1. SnSi5C6 [No. 156]: PET-MAD-S 1.6 (machine-learned potential) unit cell volume (Z = 1) 135.5 Å³
2. ZnHg2SnS4 [No. 121]: r2SCAN+rVV10+SOC unit-cell volume (16 atoms) 402.5 Å³, volume per atom 25.15 Å³
3. NaCl-type HoSe: r2SCAN+rVV10 cell volume V (Z = 4) 184.1 Å³
4. TiSi2O6 [C2]: MACE-MPA-0 (machine-learned potential) cell volume V 274.0 Å³, number of formula units Z 2
5. NiRuGeSi [No. 11]: PBE cell volume V 110.1 Å³, number of formula units Z 2
6. HfRu2Si [No. 123]: r2SCAN unit cell volume 58.12 Å³, number of formula units Z 1
7. Al2GaInN4 [No. 25]: PBEsol cell volume 94.43 Å³, number of atoms in the cell 8
8. Mo2Sm2C3 [No. 14]: r2SCAN unit cell volume (28 atoms) 431.5 Å³
9. HfCuKS3 [No. 63]: PBE cell volume (Z = 4) 524.9 Å³
10. ZnSb [No. 2]: r2SCAN+rVV10 cell volume (4 atoms) 102.6 Å³
11. ordered inverse spinel TiMg2O4: r2SCAN volume of the unit cell 299.5 Å³, number of formula units Z 4
12. IrCrTe [No. 63]: r2SCAN+D3(BJ) cell volume V (Z = 4) 238.9 Å³
13. InYSc2O6 [No. 146]: SevenNet-l3i5 (machine-learned potential) unit-cell volume (hexagonal axes) 387.7 Å³, number of formula units Z 3
14. RbNaOs2O8 [C2/m]: r2SCAN unit cell volume 475.2 Å³, number of formula units Z 2
15. ordered Cs0.5Rb0.5Br2 [No. 12]: PBEsol conventional cell volume 1015 Å³, number of atoms in the cell 24
16. BaGe2B2O8 [P-3c1]: PBEsol cell volume (Z = 2) 338.5 Å³, volume per atom 13.02 Å³
17. In8P7As [Cm]: PET-OMAD-S (machine-learned potential) volume of the unit cell 827.3 Å³, number of formula units Z 2
18. SnHf3O8 [No. 115]: PBEsol volume of the unit cell (12 atoms) 131.9 Å³, volume per atom 10.99 Å³
19. In4Au3AgO8 [No. 166]: MACE-MPA-0 (machine-learned potential) conventional cell volume (hexagonal axes) 748.6 Å³, number of atoms in the cell 48
20. ordered Ba0.5Sr0.5Zn [No. 123]: r2SCAN unit-cell volume (4 atoms) 126.4 Å³
21. ZrSi2C3 [Imm2]: PBEsol unit cell volume (12 atoms) 144.4 Å³
22. CrW2CN2 [Amm2]: PET-OMat-S (machine-learned potential) volume of the conventional unit cell (12 atoms) 116.3 Å³
23. RhMnCsAs2 [No. 119]: r2SCAN volume of the unit cell (10 atoms) 241.6 Å³, volume per atom 24.16 Å³
24. Ni4Pd2Co [No. 160]: EAM (force field) volume of the unit cell (hexagonal axes) 258.3 Å³, number of formula units Z 3